Calculated properties

According to DFT-HSE06, La2CuTi2O8 (space group Pc) has a cell volume V (Z = 2) of 344.0 Å³. At the DFT-PBEsol level, In2MnZnF6 (space group Fm-3m) shows a unit cell volume of 575.5 Å³ and a number of formula units Z of 4. At the r2SCAN+rVV10 level, La2Mg2Sb3 (space group R-3m) shows a unit cell volume (hexagonal axes, 21 atoms) of 640.3 Å³ and a volume per atom of 30.49 Å³. According to r2SCAN-L, MgCd2SeTe2 (space group Cm) has a cell volume V of 388.5 Å³ and a number of formula units Z of 2.